DFT results

Hf6SiAs2 [P3] was studied in r²SCAN, where its ρ<sub>calc</sub> equals 12.20 g/cm³, its avg. NN distance r<sub>NN</sub> equals 2.728 Å, its lattice parameter a equals 7.194 Å, its c-axis lattice parameter equals 7.589 Å and its ⟨d<sub>NN</sub>⟩ (Si site, 9-fold coordination) equals 2.766 Å.

Within r²SCAN, AlW<sub>3</sub> [Pm-3n] is found to have a ρ<sub>calc</sub> of 15.63 g/cm³, an energy above the convex hull of competing phases of -13 meV/atom, a cohesive energy of 6.96 eV per atom and an electronic density of states at the Fermi level N(E<sub>F</sub>) of 0.39 per eV per atom.